compound; symmetry; system; functional; result
Cu₂In₂SSe₂Te; P1; -; MGGAC; hole effective mass (harmonic mean over directions) 0.377 m₀
Al₄BaO₈Pb; Pm; -; PBEsol; hole effective mass (harmonic mean over directions) 1.625 m₀
CdGeO₄SnZn; Pm; -; rSCAN; hole effective mass (harmonic mean over directions) 0.755 m₀
aluminum oxide chloride (AlOCl); Pca2₁; 2D form, 2 ML; rVV10; hole effective mass (harmonic mean over directions) 1.382 m₀
GeO₆PbTe; P-6c2; -; mBJ; hole effective mass (harmonic mean over directions) 0.767 m₀
Cl₃FrInTl; Cmmm; -; r2SCAN; "hole effective mass (harmonic mean over directions) 0.724 m₀; frequency of the highest optical mode at Γ in the computed cell 153.9 1/cm"
HgGa4P4Se; R3m; -; r2SCAN; hole effective mass (harmonic mean over directions) 0.317 m₀
AgIn₂PSe₂; I-4m2; -; mBJ; hole effective mass (harmonic mean over directions) 0.375 m₀